Simulation summary

We ran HSE06 hybrid DFT on RaMnP2O7 (space group P-1) and found that its calculated smallest direct band-gap energy Eg,dir is 5.37 eV and its calculated Eg (with SOC) is 5.37 eV.

We ran r²SCAN+rVV10 on Y8GaTe4S3 (space group R-3m) and found that its width of the hyperbolic region is 0.20 eV and its average imaginary part of the interband relative permittivity (800–2500 nm) is 16.

When alpha-CsSO2F (space group Pnma) is calculated with r2SCAN meta-GGA, the EFG Vzz (F) is 17.7 ×10²¹ V/m² and the electric field gradient asymmetry η at the fluorine nucleus is 0.06.

When the (110) surface of Ca4BiPO (space group I4mm) (ending in half a plane of Ca over Ca2BiPO, from the bulk band edges) is calculated with HSE06 hybrid DFT, the surface EA is 1.00 eV.